Mg3Zr2 (R-3m); r2SCAN meta-GGA; main component Vzz of the EFG tensor at Zr 6.20 ×10²¹ V/m²; EFG asymmetry parameter η at the Zr site 0.00; magnitude of CQ(Zr) 26.4 MHz; highest-frequency Zr NQR line 7.91 MHz
BaSr2In2O6 (I4mm); r2SCAN meta-GGA; hole effective mass in the ab plane 0.60 m_0
double perovskite Cs2AgScBr6; r2SCAN+rVV10; Sc–Br nearest-neighbor distance 2.64 Å; Ag–Br nearest-neighbor distance 2.81 Å; Cs–Br nearest-neighbor distance 3.86 Å
Ba3Sr3AuIn2 (P-62m); r2SCAN meta-GGA; density of states at the Fermi energy including spin-orbit interaction 0.62 per eV per atom